Calculated properties

- largely disordered AuCa on amorphous HfO2: r²SCAN (remark: a learned potential made the glass; this method failed its lab check) EWF 3.283 eV
- largely disordered Lu/Al2O3 interface, with 7 interfacial O atoms per nm²: r²SCAN (remark: a learned potential made the glass; this method failed its lab check) EWF 3.167 eV